Simulation summary

| Crystal | Space group | Theory | 50 K vibrational entropy [J/(mol K)] | 100 K vibrational entropy [J/(mol K)] | 200 K vibrational entropy [J/(mol K)] | 298 K vibrational entropy [J/(mol K)] | 600 K vibrational entropy [J/(mol K)] | 1000 K vibrational entropy [J/(mol K)] | observed |
|---|---|---|---|---|---|---|---|---|---|
| Ag₂HgSnTe₃S | Cm, No. 8 | r2SCAN+rVV10 | 96.0 | 188.0 | 308.0 | 384.0 | 520.8 | 622.4 | - |
| Zn₃MnF₈ | Cm, No. 8 | r2SCAN+U | 31 | 101 | 230 | 329 | 522 | 672 | - |
| MgCr₂Te₄ | Fd3̄m, No. 227 | r2SCAN+rVV10 | 33.6 | 94.5 | 190.4 | 254.8 | 373.1 | 461.3 | - |
| MgFeF₄ | Cmmm, No. 65 | r2SCAN+U | 6.6 | 30.0 | 85.8 | 131.4 | 226.8 | 300.6 | - |
| NbO(PO4) | Pna21 | DFT (r2SCAN) | 9.1 | 30.1 | 77.7 | 119.0 | 213.5 | 295.4 | - |
| half-Heusler HfPdSn | F-43m | DFT (r2SCAN) | 11.1 | 38.7 | 81.6 | 109.5 | 160.8 | 198.9 | - |
| Bi4Ti3O12 | Cc | DFT (r2SCAN) | 53 | 141 | 310 | 448 | 741 | 973 | - |
| Er2Y5Pd2Te2 | Imm2 | DFT (r2SCAN) | 77 | 205 | 375 | 481 | 670 | 810 | - |
| Ba₃CrZr₂O₉ | C2/m, No. 12 | r2SCAN+U | 24 | 90 | 231 | 344 | 578 | 762 | - |
| EuDy₂S₄ | Pnma, No. 62 | DFT (r2SCAN) | 30.1 | 86.1 | 177.1 | 240.1 | 357.7 | 445.9 | - |
| Rb₂BeF₄ | Pnma, No. 62 | DFT (r2SCAN) | 30.8 | 81.9 | 158.9 | 212.8 | 321.3 | 406.7 | - |
| SiSe₂ | P2₁/c, No. 14 | r2SCAN+rVV10 | 17.1 | 39.9 | 74.7 | 99.6 | 148.5 | 186.0 | SiSe2 (phase not stated): standard entropy 94.2 J/(mol K) (298 K) |
| LiF | - | DFT (r2SCAN) | 0.4 | 4.6 | 19.8 | 34.2 | 65.0 | 89.6 | standard entropy 8.523 cal/(mol K) (rock-salt) |
| CuAu-ordered InAlAs₂ | - | r2SCAN+rVV10 | 16.4 | 45.2 | 94.4 | 129.6 | 196.0 | 246.4 | - |
| Ta2VF12 | P-1 | r2SCAN+U+rVV10 | 45 | 125 | 270 | 382 | 614 | 798 | - |
| CoO₂ | C2/m, No. 12 | r2SCAN+U+rVV10 | 1.8 | 6.9 | 22.2 | 39.0 | 80.7 | 116.4 | - |
| RbC₄O₂N₂H₃S | C2/m, No. 12 | DFT (r2SCAN) | 32 | 78 | 147 | 202 | 334 | 462 | - |
| Cs₂MnSe₂ | Ibam, No. 72 | r2SCAN+rVV10 | 53.5 | 114.0 | 191.0 | 239.0 | 324.5 | 388.0 | - |
| Sr₈N₄S | F4̄3m, No. 216 | r2SCAN+rVV10 | 55 | 156 | 321 | 436 | 653 | 816 | - |
| La₂W₂O₉ | P1̄, No. 2 | DFT (r2SCAN) | 26 | 83 | 194 | 283 | 477 | 634 | standard entropy 255 J/(mol K) |
| Bi₂FeSnO₆ | P2₁/c, No. 14 | r2SCAN+U | 27 | 78 | 175 | 252 | 410 | 534 | - |
| SrSn3S4 | Pm | r2SCAN+rVV10 | 46.4 | 118.4 | 228.8 | 302.4 | 438.4 | 539.2 | - |
| Mn2As | P4/nmm | DFT (r2SCAN) | 9.3 | 33.9 | 74.7 | 102.3 | 153.0 | 191.1 | - |
| Rb₂PtC₂ | P3̄m1, No. 164 | DFT (r2SCAN) | 39.5 | 84.0 | 142.0 | 181.5 | 258.5 | 318.5 | - |